DFT results

compound  space group  method  result
Mg2ZrRh4Sn  P4/mmm  r²SCAN  bulk resistivity times mean free path along the axis where the product is largest 26.8 ×10⁻¹⁶ Ω m²
KCrAs2OSe6  C2  r2SCAN+rVV10  modulus of the chromium nuclear quadrupole coupling e²Qq/h 3.16 MHz; highest nuclear quadrupole resonance frequency of chromium 1.67 MHz; principal EFG component Vzz at the As site 13.2 ×10²¹ V/m²; EFG asymmetry parameter η at the As site 0.02; modulus of the arsenic nuclear quadrupole coupling e²Qq/h 99.1 MHz; highest nuclear quadrupole resonance frequency of arsenic 49.5 MHz
EuBiO2F  P21/m  r²SCAN  principal EFG component Vzz at the Bi site -50.0 ×10²¹ V/m²; EFG asymmetry parameter η at the Bi site 0.33; modulus of the bismuth nuclear quadrupole coupling e²Qq/h 510 MHz; highest nuclear quadrupole resonance frequency of bismuth 84.3 MHz; principal EFG component Vzz at the F site 0.83 ×10²¹ V/m²; EFG asymmetry parameter η at the F site 0.58
K2YUTe4  P2/m  r2SCAN+rVV10  electron occupation of the 3p subshell per potassium atom 6.0; occupied K 3p band center relative to the valence band maximum -14.94 eV; electron occupation of the 4d subshell per yttrium atom 1.8; electron occupation of the 6d subshell per uranium atom 2.0; electron occupation of the 5f subshell per uranium atom 3.2; occupied U 5f band center relative to the valence band maximum -0.22 eV